| Compound | Space group | Method | Result |
|---|---|---|---|
| orthorhombic Cu2GeS3 | Cmc2_1 | DFT-r2SCAN | effective e33 along the optimum direction 0.17 C/m2; largest longitudinal piezoelectric charge coefficient 1.0 pC/N; maximum shear piezoelectric coefficient d 3.7 pC/N; magnitude of the hydrostatic piezoelectric coefficient dh 1.6 pC/N; maximum g33 over all directions 8.9 mV m/N; largest electromechanical coupling k_t² 0.1 % |
| cubic Ta2WRe | Fm-3m | r2SCAN+DMFT at 600 K with a fixed double counting, paramagnetic | charge gap of the paramagnetic DMFT solution 0.0 eV; mass enhancement m*/m from DFT+DMFT 1.06; instantaneous on-site magnetic moment m_inst (DMFT) 1.674 Bohr magnetons; long-time local moment from DMFT 0.04 Bohr magnetons |